{"compound": "Cs7TaP4", "space_group": "Pmn21", "method": "r2SCAN+rVV10", "nearest neighbours (Ta–P) [Å]": 2.40, "nearest neighbours (Cs–P) [Å]": 3.36}
{"compound": "K2NaGaAs2 (potassium sodium gallium arsenide)", "space_group": "Ibam, orthorhombic", "method": "r2SCAN+rVV10", "nearest neighbours (Ga–As) [Å]": 2.55, "nearest neighbours (Na–As) [Å]": 2.93, "nearest neighbours (K–As) [Å]": 3.29}
{"compound": "intermetallic La8NiIr5", "space_group": "I-4, tetragonal", "method": "r²SCAN", "nearest neighbours (La–Ir) [Å]": 2.85, "nearest neighbours (La–Ni) [Å]": 2.87}
{"compound": "Li2NaS6Sb3", "space_group": "C2/m, monoclinic", "method": "r²SCAN", "nearest neighbours (Li–S) [Å]": 2.51, "nearest neighbours (Sb–S) [Å]": 2.52, "nearest neighbours (Na–S) [Å]": 2.86}
{"compound": "Ni12ZnB5 (nickel zinc boride)", "space_group": "Immm, orthorhombic", "method": "r²SCAN", "nearest neighbours (B–B) [Å]": 1.78, "nearest neighbours (Ni–B) [Å]": 1.97, "nearest neighbours (Ni–Zn) [Å]": 2.40}
{"compound": "Rb4LiPa3S8 (rubidium lithium protactinium sulfide)", "space_group": "R-3m, rhombohedral", "method": "r2SCAN+rVV10", "nearest neighbours (Pa–S) [Å]": 2.75, "nearest neighbours (Li–S) [Å]": 2.83, "nearest neighbours (Rb–S) [Å]": 3.27}
{"compound": "intermetallic Ti2Ni2Zn", "space_group": "P4/mbm, tetragonal", "method": "r²SCAN", "nearest neighbours (Ti–Ni) [Å]": 2.44, "nearest neighbours (Ni–Zn) [Å]": 2.67}
{"compound": "CaCoF5", "space_group": "Cm", "method": "r2SCAN+U", "nearest neighbours (Co–F) [Å]": 1.80, "nearest neighbours (Ca–F) [Å]": 2.21}
{"compound": "BRbSe3", "space_group": "P2_1/c, monoclinic", "method": "r2SCAN+rVV10", "nearest neighbours (B–Se) [Å]": 2.04, "nearest neighbours (Rb–Se) [Å]": 3.48}
{"compound": "BaSrAgSn", "space_group": "F-43m", "method": "r²SCAN", "nearest neighbours (Ba–Ag) [Å]": 3.53, "nearest neighbours (Sr–Ag) [Å]": 3.53, "nearest neighbours (Sr–Sn) [Å]": 3.53}
{"compound": "LuInO3 (lutetium indium oxide)", "space_group": "Pnma, orthorhombic", "method": "r²SCAN", "nearest neighbours (In–O) [Å]": 2.12, "nearest neighbours (Lu–O) [Å]": 2.17}
{"compound": "intermetallic TiNi3Ga2", "space_group": "P-3m1, trigonal", "method": "r²SCAN", "nearest neighbours (Ni–Ga) [Å]": 2.46, "nearest neighbours (Ti–Ni) [Å]": 2.51}
{"compound": "C26H26O8", "space_group": "P-1, triclinic", "method": "r2SCAN+rVV10", "nearest neighbours (H–O) [Å]": 0.98, "nearest neighbours (C–H) [Å]": 1.08, "nearest neighbours (C–O) [Å]": 1.22, "nearest neighbours (C–C) [Å]": 1.39}
{"compound": "ordered ScBr0.5Cl1.5", "space_group": "C2/m, monoclinic", "method": "r2SCAN+rVV10", "nearest neighbours (Sc–Cl) [Å]": 2.56, "nearest neighbours (Sc–Br) [Å]": 2.72}
{"compound": "Al4CN2O", "space_group": "I-42m, tetragonal", "method": "r²SCAN", "nearest neighbours (Al–C) [Å]": 1.90, "nearest neighbours (Al–N) [Å]": 1.90, "nearest neighbours (Al–O) [Å]": 1.96}
{"compound": "intermetallic ScNiIr", "space_group": "Imma, orthorhombic", "method": "r²SCAN", "nearest neighbours (Ni–Ni) [Å]": 2.41, "nearest neighbours (Ni–Ir) [Å]": 2.51, "nearest neighbours (Sc–Ir) [Å]": 2.87}